Computed values

Formula	Space group	Case	Theory	Remark	Result	expt.
chalcopyrite In$_{0.5}$Ga$_{0.5}$P	#122	electrons	HSE06+SOC	-	Seebeck coefficient S at T = 600 K and doping concentration 1e+18 cm⁻³ -324 uV/K; Seebeck coefficient S at T = 600 K and doping concentration 1e+19 cm⁻³ -169 uV/K; Seebeck coefficient S at T = 600 K and doping concentration 1e+20 cm⁻³ -162 uV/K	-
La$_2$ZnAs$_4$	#115	-	r2SCAN	-	ρ$_{calc}$ 6.36 g/cm³	-
BiAlO$_3$ (100)	#62	10.8 Å film	BEEF-vdW	-	surface electron affinity (EA) 3.39 eV	-
Ba$_2$CdZnO$_2$Te$_2$	#156	-	r²SCAN+rVV10 shifted to the HSE06 gap	-	long-wavelength refractive index 2.34; electronic part of the relative permittivity (ε$_{el}$) 5.47; optical constant n at 589 nm 2.50; static electronic birefringence 0.179; birefringence at 589 nm 0.261; energy at which direct absorption first reaches 1 per micrometre 2.75 eV	-
La$_4$CoGa$_2$	#11	-	r2SCAN	-	mean atomic volume 27.6 Å3/atom	-
ZnTeO$_4$	#13	at 8 GPa	HSE06	-	calculated lowest direct band-gap energy E$_{dir}$ 3.432 eV	-
Rb$_3$Pb$_2$NiF$_9$	#164	-	HSE06	-	highest Ni on-site moment magnitude within atom-centered spheres 1.75 μB	-
monoclinic PuPbCsCl6	#5	-	r²SCAN+U	-	electron occupation of the 5f subshell per plutonium atom 5.2; centre of gravity of the occupied Pu 5f states with respect to the top of the valence band -0.54 eV; electron occupation of the 3p subshell per chlorine atom 5.5; centre of gravity of the occupied Cl 3p states with respect to the top of the valence band -2.67 eV	-
Te$_3$Se	#65	-	r²SCAN+rVV10	-	optical reflectivity R at 450 nm 95 %; optical reflectivity R at 550 nm 96 %; optical reflectivity R at 633 nm 96 %; optical reflectivity R at 650 nm 96 %	-
Mn$_3$AlC (100)	#221	MnAl termination above Mn$_2$C and, on the other side, Mn$_2$C termination above MnAl	r2SCAN	-	avg. surface energy γ$_s$ 1.71 J/m^2; average isotropic surface stress (positive = tensile) 1.0 N/m	-
Mg$_2$VO$_4$	#141	j: 0.1, double counting: following, bands: pbesol, kelvin: 600	PBEsol+DMFT at 600 K with J = 0.1 eV	-	DMFT magnetic-ion character of the band-edge states (lesser of the two edge values, 0 if there is no gap or a broad band defines it) 79 %	-
WO$_3$(001) with a CuBSe$_2$(101) overlayer	-	-	r²SCAN+rVV10 with HSE06 band edges	-	VBO (CuBSe$_2$ relative to WO$_3$) 1.92 eV; CBO (CuBSe$_2$ relative to WO$_3$) 2.60 eV	-
LaBiScAlO$_6$	#146	-	r2SCAN	-	calculated energy band gap 3.24 eV	-
amorphous hafnium silicon oxynitride (Si/(Hf+Si) = 0.35, N/(N+O) = 0.5)	-	-	r²SCAN+rVV10	a learned potential made the glass	Cahill-Pohl minimum thermal conductivity at 300 K 0.98 W/mK; high-temperature k$_{min}$ from the Cahill model 1.1 W/mK; longitudinal wave velocity 5.19 km/s; transverse sound speed c$_T$ 2.74 km/s	-
AgVBr$_4$	#15	-	r²SCAN+U+rVV10	-	mean atomic volume 26.6 Å3/atom	-
c-BN(001) contacted by Ti$_2$Cu$_3$	-	-	r²SCAN with HSE06 band edges	this method failed its lab check	Φ$_{Bn}$ 2.91 eV; Φ$_{Bp}$ 2.87 eV	-
CsMnF$_4$	#85	at 300 K	r²SCAN+U	-	a-axis lattice thermal conductivity 1.1 W/mK; b-axis lattice thermal conductivity 1.1 W/mK; κ$_L$,c 0.59 W/mK	-
RbYbS2	R-3m	-	r²SCAN+rVV10	-	B/G 1.68; longitudinal wave velocity 4.06 km/s; S-wave velocity V$_S$ 2.34 km/s; Debye-averaged speed of sound 2.60 km/s; T$_D$ 260 K; minimum lattice thermal conductivity 0.55 W/mK	-
Mg$_2$CdZnO$_4$	#156	+2.4% biaxial strain in the (0001) plane, other dimensions held	HISS	-	calculated energy band gap 3.02 eV	-
KPdUSe$_3$	#63	-	r²SCAN+rVV10	-	max. atomic-sphere spin moment m$_s$ 1.65 μB	-
Fe$_2$RhPt$_6$	#12	-	r2SCAN	-	unsigned on-site spin magnetic moment (Fe, w/ SOC) 3.45 μB; unsigned on-site spin magnetic moment (Rh, w/ SOC) 0.91 μB; unsigned on-site spin magnetic moment (Pt, w/ SOC) 0.34 μB; net spin magnetisation including spin-orbit coupling 9.51 μB per formula unit	-
TlNbSe$_2$	#187	-	r²SCAN+DMFT at 600 K with a fixed double counting, paramagnetic	-	E$_g$ (DMFT, paramagnetic) 0.0 eV; correlation-induced mass enhancement calculated with DMFT 1.04; equal-time local moment from DMFT 1.684 μB; long-time μ$_{loc}$ (DMFT) 0.08 μB	-
GaAlNP	#26	-	mBJ	-	m$_e$* 0.30 m_e	-
bcc iron	-	-	r2SCAN	-	unscreened Drude plasma energy 6.99 eV; energy of the lowest-lying plasmon 6.95 eV; plasmonic FOM (−Re ε/Im ε) at 633 nm 0.01; solar absorptance of an opaque sample 40 %; light transmittance τ$_v$ of a 10 nm layer 26 %; absorptive part ε$_2$ of the interband dielectric function averaged from 800 to 2500 nm 9.7	plasma energy 4.1 eV
CsRbZnSn	P21/m	-	r2SCAN	-	C$_{44}$ 14.3 GPa; C$_{55}$ 6.9 GPa; C$_{66}$ 4.6 GPa; C$_{15}$ -3.9 GPa; C$_{25}$ 3.2 GPa; C$_{35}$ 1.9 GPa	-
Li$_2$AgRhCl$_6$	#146	-	r2SCAN	-	mean atomic volume 20.1 Å3/atom	-
Ba$_2$SOCl$_2$	#5	-	LDA	-	mean atomic volume 26.6 Å3/atom	-
scandium oxychloride (ScOCl)	#59	-	r²SCAN+rVV10	-	C$_{11}$ 157 GPa; C$_{12}$ 45.9 GPa; C$_{13}$ 13.0 GPa; C$_{22}$ 146 GPa; C$_{23}$ 14.0 GPa; C$_{33}$ 29.5 GPa	-
Mg$_2$Pt$_3$Al	#164	-	r2SCAN	-	mean atomic volume 15.0 Å3/atom	-
TlSbCl4	P21/c	-	r²SCAN+rVV10	-	electron occupation of the 6s subshell per thallium atom 2.0; centre of gravity of the occupied Tl 6s states with respect to the top of the valence band -2.92 eV; electron occupation of the 6p subshell per thallium atom 0.7; electron occupation of the 5s subshell per antimony atom 1.9; centre of gravity of the occupied Sb 5s states with respect to the top of the valence band -7.21 eV; electron occupation of the 5p subshell per antimony atom 2.0	-
MnZr$_3$Se$_8$	#166	-	r²SCAN+rVV10	-	energy barrier for interlayer sliding 2.35 meV Å⁻²; interlayer sliding barrier (at the harder gap if there are two) 2.35 meV Å⁻²	-
orthorhombic copper germanium selenide	-	-1% biaxial strain in the (001) plane	PBEsol	-	minimum optical phonon frequency ω$_{min}$ at the Γ point (imaginary modes negative) 51.49 cm^-1	-